Simulation summary

r²SCAN predicts that the (110) facet of molybdenum arsenide Mo₅As₄ (I4/m) (13.5 Å thick film) has a work function Φ of 4.2 eV. r2SCAN+rVV10 predicts that L10 TiGa(110) has a work function Φ of 4.2 eV. LDA predicts that intermetallic RuCuAl₄(100) (I422) (5.9 Å thick film) has a work function Φ of 4.1 eV. GGA-PBE gives the (100) surface of ScZr3 (I4/mmm) a work function Φ of 3.6 eV. r²SCAN predicts that the (101) surface of ZrPdP (Pnma) has a work function Φ of 4.5 eV. GGA-PBEsol gives the (001) facet of nickel tin antimonide Ni₃Sn₂Sb₂ (C2/m) (10.2 Å thick film) a work function Φ of 4.5 eV. r2SCAN+rVV10 predicts that intermetallic HfAu₂(110) (I4/mmm) has a work function Φ of 4.6 eV. GGA-PBE gives the (110) surface of Pa3Te (Pm-3m) a work function Φ of 3.3 eV. LDA predicts that a sheet of ScSbSe2Te (two layers, turned 180°, Te over Se) (remark: doubtful) has a work function Φ of 4.0 eV. GGA-PBE predicts that Ti₂InC MAX phase(112̄0) (4.7 Å thick film) has a work function Φ of 3.7 eV. GGA-PBEsol gives the point defect As_Te in a sheet of HfSeTe (x_As = 14.3%) a work function Φ of 5.1 eV. r²SCAN predicts that rock-salt niobium(IV) carbide(001) (13.4 Å thick film) has a work function Φ of 3.7 eV. Experiment gives NbC (Fm-3m) a work function of 3.8 eV. rSCAN gives platinum digermanide(100) (Pnnm) (8.6 Å thick film) a work function Φ of 5.0 eV. r2SCAN+rVV10 gives the (112) facet of lanthanum nickel tin hydride LaNiSnH (Pnma) (NM calculation) a work function Φ of 3.6 eV. r²SCAN predicts that intermetallic ScAu₂In(110) (Fm3̄m) has a work function Φ of 4.2 eV. GGA-PBE predicts that the (110) surface of HfZrN2 (P4/mmm) (6.8 Å film) has a work function Φ of 2.3 eV.